Simulation summary

DFT (r2SCAN) run on rhombohedral ZnRh4HfSc2 (R-3m, #166) finished: volume-normalised absorption cross-section of a small spherical particle in water over 400–700 nm = 17 μm²/μm³, volume-normalised absorption cross-section of a small spherical particle in water over 700–1350 nm = 5.6 μm²/μm³
DFT (r2SCAN) run on tetragonal PdMgY2 (P4/mmm, #123) finished: volume-normalised absorption cross-section of a small spherical particle in water over 400–700 nm = 28 μm²/μm³, volume-normalised absorption cross-section of a small spherical particle in water over 700–1350 nm = 7.3 μm²/μm³
DFT (r2SCAN) run on hexagonal Sn3Y5P (P63/mcm, #193) finished: volume-normalised absorption cross-section of a small spherical particle in water over 400–700 nm = 15 μm²/μm³, volume-normalised absorption cross-section of a small spherical particle in water over 700–1350 nm = 5.6 μm²/μm³
DFT (r2SCAN) run on BaRh2Sb2 (P4/nmm) finished: volume-normalised absorption cross-section of a small spherical particle in water over 400–700 nm = 28 μm²/μm³, volume-normalised absorption cross-section of a small spherical particle in water over 700–1350 nm = 8.1 μm²/μm³
DFT (r2SCAN) run on tetragonal Al4Rh5Ni (P4/mmm, #123) finished: volume-normalised absorption cross-section of a small spherical particle in water over 400–700 nm = 15 μm²/μm³, volume-normalised absorption cross-section of a small spherical particle in water over 700–1350 nm = 4.5 μm²/μm³
DFT (r2SCAN) run on hexagonal PtPdSc (P63/mmc, #194) finished: volume-normalised absorption cross-section of a small spherical particle in water over 400–700 nm = 14 μm²/μm³, volume-normalised absorption cross-section of a small spherical particle in water over 700–1350 nm = 5.8 μm²/μm³
DFT (r2SCAN) run on orthorhombic Au9Ag2La3 (Immm, #71) finished: volume-normalised absorption cross-section of a small spherical particle in water over 400–700 nm = 24 μm²/μm³, volume-normalised absorption cross-section of a small spherical particle in water over 700–1350 nm = 5.2 μm²/μm³
DFT (r2SCAN) run on monoclinic Ta5ScC5 (C2/m, #12) finished: volume-normalised absorption cross-section of a small spherical particle in water over 400–700 nm = 13 μm²/μm³, volume-normalised absorption cross-section of a small spherical particle in water over 700–1350 nm = 5.9 μm²/μm³